Within r2SCAN with HSE06 band edges, a La dopant on a Sr site (LaSr) in Ge3O8Sr2 in C2/m, monoclinic (optimal growth conditions for forming the defect) is found to have a formation energy with the Fermi level at midgap of -0.69 eV.

Within r2SCAN with HSE06 band edges, a Li dopant on a Sr site (LiSr) in Ruddlesden-Popper O4SnSr2 in I4/mmm, tetragonal (optimal growth conditions for forming the defect) is found to have a formation energy with the Fermi level at midgap of 1.08 eV.

Vanadium on the Sn site in O8SnSrV2 in C2/c, monoclinic (optimal growth conditions for forming the defect) was studied in r2SCAN with HSE06 band edges, where its formation energy with the Fermi level at midgap equals 0.29 eV.

Within r2SCAN with HSE06 band edges, a Sn dopant on a Bi site (SnBi) in Bi3O7Sb in P-1, triclinic (Wyckoff position 2i (0.26, 0.54, 0.37), at the chemical potential limit that most favours the defect) is found to have a formation energy with the Fermi level at midgap of 1.77 eV.

Within r2SCAN+rVV10 with HSE06 band edges, a vacancy on the Hg sublattice (VHg) in ordered Mg0.75Hg0.25Te in P-43m, cubic (optimal growth conditions for forming the defect) is found to have a formation energy with the Fermi level at midgap of 1.77 eV.

A H interstitial defect (H_i) in AsNbO5 in P4/n, tetragonal (optimal growth conditions for forming the defect) was studied in r2SCAN with HSE06 band edges, where its formation energy with the Fermi level at midgap equals -0.14 eV.

A H interstitial defect (H_i) in O7PbTi3 in P21/m, monoclinic (optimal growth conditions for forming the defect) was studied in r2SCAN with HSE06 band edges (remark: further charges may be stable), where its formation energy with the Fermi level at midgap equals 0.41 eV.

Within r2SCAN with HSE06 band edges, a Si dopant on a Sb site (SiSb) in AlO6SbSn in P-31c, trigonal (optimal growth conditions for forming the defect) (remark: further charges may be stable) is found to have a formation energy with the Fermi level at midgap of 2.08 eV.

Within r2SCAN+rVV10 with HSE06 band edges, a C dopant on a Sb site (CSb) in zincblende AlSb (optimal growth conditions for forming the defect) is found to have a formation energy with the Fermi level at midgap of 1.43 eV.

Within r2SCAN+rVV10 with HSE06 band edges, an Al dopant on a Ti site (AlTi) in CuPSe5Ti in P-1, triclinic (Wyckoff position 2i (0.23, 0.5, 0.5), at the chemical potential limit that most favours the defect) (remark: further charges may be stable) is found to have a formation energy with the Fermi level at midgap of 0.32 eV.

Within r2SCAN with HSE06 band edges, a Cl dopant on an O site (ClO) in BiLuO3 in C2/c, monoclinic (8f (0.17, 0.46, 0.37), growth conditions giving the lowest defect formation energy) is found to have a formation energy with the Fermi level at midgap of 1.65 eV.

Within r2SCAN with HSE06 band edges, Zr on La's site in La2Zr2O7 in C2/m (in the growth that favours it most) (remark: further charges may be stable) is found to have a formation energy with the Fermi level at midgap of -1.01 eV.

Li on Cd's site in MgCdSi2As4 in I-4 (in the growth that favours it most) was studied in r2SCAN with HSE06 band edges, where its formation energy with the Fermi level at midgap equals 0.15 eV.

A vacancy on the Na sublattice (VNa) in AsCd2Na3O6 in C2/m, monoclinic (at (0, 0.34, 0), Wyckoff 4g, synthesis conditions most conducive to this defect) was studied in r2SCAN with HSE06 band edges (remark: further charges may be stable), where its formation energy with the Fermi level at midgap equals 0.86 eV.

A Ho dopant on a Zn site (HoZn) in Mg2S2SeZn in Cmc21, orthorhombic (optimal growth conditions for forming the defect) was studied in r2SCAN with HSE06 band edges (remark: further charges may be stable), where its formation energy with the Fermi level at midgap equals 0.66 eV.

Within r2SCAN with HSE06 band edges, a N dopant on an O site (NO) in Ba4O10Zr3 in I4/mmm, tetragonal (4c site (0, 0.5, 0), most favorable growth conditions for this defect) (remark: further charges may be stable) is found to have a formation energy with the Fermi level at midgap of 1.51 eV.

F on S's site in Ag2CdSnSe2S2 in Fmm2 (in the growth that favours it most) was studied in r2SCAN+rVV10 with HSE06 band edges, where its formation energy with the Fermi level at midgap equals 1.18 eV.

N on S's site in Sr4Se3S in P4/mmm (in the growth that favours it most) was studied in r2SCAN+rVV10 with HSE06 band edges, where its formation energy with the Fermi level at midgap equals 1.61 eV.

Within r2SCAN with HSE06 band edges, a native Mg interstitial (Mg_i) in spinel MgS4Y2 (optimal growth conditions for forming the defect) (remark: further charges may be stable) is found to have a formation energy with the Fermi level at midgap of -0.96 eV.

Within r2SCAN with HSE06 band edges, a Mg-for-Sm substitution in Ti2Sm2O5S2 in I4/mmm (at the allowed chemical potentials that minimize its formation energy) (remark: further charges may be stable) is found to have a formation energy with the Fermi level at midgap of 1.35 eV.

Within r2SCAN+rVV10 with HSE06 band edges, a F dopant on a Te site (FTe) in cubic TeZn (optimal growth conditions for forming the defect) is found to have a formation energy with the Fermi level at midgap of 1.97 eV.

A C dopant on a N site (CN) in LiN3Si2 in Cmc21, orthorhombic (8b site (0.2, 0.36, 0.13), under growth conditions most favorable to the defect) was studied in r2SCAN with HSE06 band edges, where its formation energy with the Fermi level at midgap equals 0.68 eV.

Ag on the Bi site (AgBi) in AgBi2InS5 in Cmc21, orthorhombic (4a site at x = 0, y = 0.35, z = 0.28, growth conditions giving the lowest defect formation energy) was studied in r2SCAN with HSE06 band edges (remark: further charges may be stable), where its formation energy with the Fermi level at midgap equals 0.37 eV.

Within r2SCAN with HSE06 band edges, an Er dopant on a Ca site (ErCa) in Al2Ca2Hf2O9 in Pbcn, orthorhombic (optimal growth conditions for forming the defect) is found to have a formation energy with the Fermi level at midgap of -0.83 eV.

A F dopant on a Se site (FSe) in Bi2Ca2Se5 in P-3m1, trigonal (Wyckoff 2d, x = 1/3, y = 2/3, z = 0.8, chemical potentials most favourable to this defect) was studied in r2SCAN+rVV10 with HSE06 band edges (remark: further charges may be stable), where its formation energy with the Fermi level at midgap equals 1.17 eV.

A Dy dopant on a Ba site (DyBa) in BaGaHSn in P3m1, trigonal (in equilibrium with the competing phases the host would decompose into) was studied in r2SCAN with HSE06 band edges, where its formation energy with the Fermi level at midgap equals 1.45 eV.

Within r2SCAN with HSE06 band edges, a P dopant on a C site (PC) in 8H-CSi (growth environment in which the defect forms most readily, lattice site 2b (1/3, 2/3, 0.47)) is found to have a formation energy with the Fermi level at midgap of 1.23 eV.

Br on S's site in FeSbS in P21/c (in the growth that favours it most) was studied in r2SCAN with HSE06 band edges, where its formation energy with the Fermi level at midgap equals 1.72 eV.

Within r2SCAN+rVV10 with HSE06 band edges, Mg on Zn's site in La2MgZnTe5 in Cmc21 (in the growth that favours it most) is found to have a formation energy with the Fermi level at midgap of 0.21 eV.

Within r2SCAN with HSE06 band edges, an Er dopant on a Hf site (ErHf) in Hf2N2S in P-3m1, trigonal (optimal growth conditions for forming the defect) is found to have a formation energy with the Fermi level at midgap of 0.55 eV.

Within r2SCAN+rVV10 with HSE06 band edges, a Sn dopant on a Sb site (SnSb) in zincblende GaSb (optimal growth conditions for forming the defect) is found to have a formation energy with the Fermi level at midgap of 0.07 eV.

Cl on the O site (ClO) in BaClNO3 in Pnma, orthorhombic (8d site (0.07, 0.55, 0.35), in equilibrium with the host's decomposition products) was studied in r2SCAN with HSE06 band edges (remark: further charges may be stable), where its formation energy with the Fermi level at midgap equals 3.07 eV.